DFT results

[r²SCAN+rVV10] LiSnI3 (Cmc21): cell volume V (Z = 4) = 769.0 Å³
[PBEsol] YTlOSe (Pmm2): cell volume V = 111.3 Å³, number of formula units Z = 1, volume per atom = 27.81 Å³
[MACE-MPA-0 (machine-learned potential)] monoclinic Zr3Si2O10 (C2/m): cell volume V (Z = 2) = 366.1 Å³
[MACE-MPA-0 (machine-learned potential)] gamma-lithium iron(III) oxide (I41/amd): cell volume V = 153.5 Å³, number of formula units Z = 4